DFT results

Q: What does r2SCAN+U give for WCsH2F8 (P-1)?
A: The W-projected spin moment magnitude from a calculation with spin-orbit coupling is 0.41 μ_B and the net μ_spin (SOC) is 0.97 μB per formula unit.